First-principles data

Ba$_{2}$ZnSb$_{2}$ in Ibam, no. 72, substitutional La on the Ba site by DFT-HSE06 => (+/0) defect level above the top of the valence band 0.77 eV, (+/0) defect level below the bottom of the conduction band 0.03 eV
In6PSb5 in C222, at 2 GPa by DFT-HSE06 => theoretical energy band gap 0.57 eV
Ag$_{4}$Au$_{4}$Ge in I4/mmm, no. 139 by DFT-r2SCAN => ε$_{2}$ at 0.5 eV excluding the intraband (Drude) term 92, ε$_{2}$ at 0.75 eV excluding the intraband (Drude) term 62, ε$_{2}$ at 1 eV excluding the intraband (Drude) term 46, ε$_{2}$ at 1.25 eV excluding the intraband (Drude) term 35, ε$_{2}$ at 1.5 eV excluding the intraband (Drude) term 25, ε$_{2}$ at 2 eV excluding the intraband (Drude) term 10
LaIr$_{2}$Ge$_{2}$(101) surface in P4/nmm, no. 129, terminated by IrGe over IrGe and IrGe by DFT-r2SCAN => E$_{vac}$ − E$_{F}$ 4.96 eV